First-principles data

- PuCl4F (I4/m): r²SCAN+rVV10 shifted to the HSE06 gap refractive index at 589 nm (across c) 2.49, refractive index at 589 nm (along c) 1.74
- FrS₂Sc (R3̄m): r²SCAN+rVV10 shifted to the HSE06 gap refractive index at 589 nm (across c) 2.56, refractive index at 589 nm (along c) 2.46
- La₂LiRbSe₄ (Cmcm): r²SCAN+rVV10 shifted to the HSE06 gap refractive index at 589 nm (along a) 2.52, refractive index at 589 nm (along b) 2.45, refractive index at 589 nm (along c) 2.49
- AgCl₆PuRb (P3̄1c): r²SCAN+rVV10 shifted to the HSE06 gap refractive index at 589 nm (across c) 1.96, refractive index at 589 nm (along c) 1.77
- InTeI (P21/c): r²SCAN shifted to the HSE06 gap with spin–orbit coupling refractive index at 589 nm (nearly perpendicular to the bc plane) 2.74, refractive index at 589 nm (at 7° from c) 2.89, refractive index at 589 nm (along b) 3.05
- AsInSSe₃ (P1): r²SCAN+rVV10 shifted to the HSE06 gap refractive index at 589 nm (at 43° from b) 2.86, refractive index at 589 nm (at 33° from a) 2.98, refractive index at 589 nm (at 56° from c) 3.14
- C₃Sr₃Te (P6̄m2): r²SCAN shifted to the HSE06 gap refractive index at 589 nm (across c) 2.31, refractive index at 589 nm (along c) 3.39
- ClIS₂Sc₂ (Pmm2): r²SCAN+rVV10 shifted to the HSE06 gap refractive index at 589 nm (along a) 2.59, refractive index at 589 nm (along b) 2.55, refractive index at 589 nm (along c) 2.37